Computed values

We ran HSE06 on MoWSr2O6 [Fm-3m] (remark: another spin order may be lower) and found that its magnetic moment is 2.0 μB/formula unit.

When CrVO4-type InPO4 is calculated with HSEsol, the net moment is 0.00 μB/formula unit.

We ran r²SCAN on Sn16Cu47Cr [Cm] and found that its total magnetic moment is 3.88 μB per formula unit.

When Pt2ThLi2 [I4/mmm] is calculated with r²SCAN, the magnetic moment is 0.00 μB/formula unit.

When Sr32RhSn15 [Im-3m] is calculated with r²SCAN (remark: the magnetic order is undecided), the total magnetic moment is 0.95 μB per formula unit.

We ran r2SCAN+rVV10 on Ag2NaKTe2 [C2/m] and found that its magnetic moment is 0.00 μB/formula unit.

When AlAgY4 [P4/mmm] is calculated with r²SCAN, the net magnetic moment is 0.00 μB/formula unit.

When ReNbS4 [P-6m2] is calculated with r²SCAN (remark: another spin order may be lower), the net magnetic moment is 0.57 μB/formula unit.

When NiTeMoO6 [P21212] is calculated with r2SCANh (remark: not the ground state), the net magnetic moment is 2.00 μB per formula unit.

When UPt2GaSi [P4/nmm] is calculated with GGA-PBEsol, the net magnetisation per formula unit is 0.00 μB.

When Pd15LaCa4 [P4/mmm] is calculated with r²SCAN, the total magnetic moment is 0.00 μB per formula unit.

When USc2O6 [P-31m] is calculated with r²SCAN, the total spin moment is 0.00 μB per formula unit.